DFT results

| formula | symmetry | system | method | phonon frequency at which cumulative κ_lat reaches 50% of the total [cm⁻¹] | phonon frequency at which cumulative κ_lat reaches 90% of the total [cm⁻¹] |
|---|---|---|---|---|---|
| stannite Cu2ZnSiSe4 | - | 600 K | r2SCAN | 30 | 75 |
| AlVO4 | C2/m | at 300 K | r2SCAN | 91 | 312 |
| Al5C3N | #194 | 300 K | r2SCAN | 153 | 392 |
| calcium hafnium sulfide Ca2HfS4 | #65 | 300 K | r2SCAN | 63 | 176 |
| iron chromium fluoride FeCrF6 | #148 | 600 K | r²SCAN+U | 82 | 310 |
| gallium aluminum oxide GaAlO3 | #155 | 600 K | r2SCAN | 96 | 355 |
| Rb2Zn3O4 | C2/c | at 300 K | r2SCAN | 45 | 173 |
| calcium aluminum nitride Ca3AlN3 | #64 | 300 K | r2SCAN | 73 | 208 |
| MnPdTeO6 | #163 | 300 K | r²SCAN+U | 79 | 178 |
| potassium sodium vanadium oxide KNaV2O6 | #15 | 300 K | r2SCAN | 69 | 760 |
| hexagonal YPO4 | - | 600 K | r2SCAN | 70 | 407 |
| SrZnOSe | #186 | 300 K | r2SCAN | 64 | 144 |
| Ca4RhO6 | R-3c | at 600 K | r2SCAN | 87 | 286 |
| SrAl2S4 | Fddd | at 300 K | r2SCAN | 40 | 180 |
| CaB2C2 | #140 | 300 K | r2SCAN | 258 | 670 |
| thulium magnesium selenide Tm2MgSe4 | #227 | 600 K | r²SCAN+rVV10 | 28 | 76 |
| cesium rubidium selenide CsRb3Se2 | #26 | 300 K | r²SCAN+rVV10 | 25 | 87 |
| trirutile V2WO6 | - | 300 K | r²SCAN+U | 78 | 241 |
| NaPO3 | P-1 | at 300 K | r2SCAN | 67 | 555 |
| magnesium gold oxide MgAuO2 | #65 | 300 K | r2SCAN | 73 | 214 |
| TiGeO4 | #119 | 300 K | r2SCAN | 99 | 293 |
| Ca3Si9B36C | R3m | at 600 K | r2SCAN | 106 | 264 |
| KBe2B3O7 | #15 | 300 K | r2SCAN | 81 | 493 |
| palladium phosphide PdP2 | #15 | 600 K | r2SCAN | 66 | 157 |